Ge4MgPt4Ti3 in P-43m, No. 215 by r2SCAN → magnetic moment 0.00 μB per formula unit
SrYIn in Pnma by r2SCAN → net moment 0.00 μB per formula unit
orthorhombic CMo2 by r2SCAN → total magnetic moment 0.00 μB/formula unit
Gd4PdO7 in C2/m by HSE06 (remark: other calculations of this phase find no net moment) → net magnetic moment per formula unit 28.00 μB
I3NaPb in P3m1, No. 156 by r²SCAN+rVV10 → net moment per formula unit 0.00 μB
C14Cs2O4 in P-1, No. 2 by r²SCAN+rVV10 → total magnetic moment 0.00 μB per formula unit
PZr3 in P42/n, No. 86 by r2SCAN → total spin moment per formula unit 0.00 μB
InN3Nd2 in Pnma, No. 62 by r2SCAN (remark: 4f moments left out) → total spin moment per formula unit 0.00 μB